{"compound": "mullite-type Mn2GdO5", "system": "at 600 K", "method": "r2SCAN+U", "cubic-to-harmonic force ratio in percent at classical thermal displacements": 19, "4ph percentage of the scattering rate of heat-carrying modes": 5, "coherences' conductivity κC as a percentage of total lattice thermal conductivity": 10}
{"compound": "C6H7N3OS", "space_group": "P-1", "method": "r2SCAN+rVV10", "nearest-neighbour H–N distance [Å]": 1.02, "nearest-neighbour C–H distance [Å]": 1.08, "nearest-neighbour C–O distance [Å]": 1.25, "nearest-neighbour C–N distance [Å]": 1.34, "closest C–C contact distance [Å]": 1.37, "nearest-neighbour C–S distance [Å]": 1.69}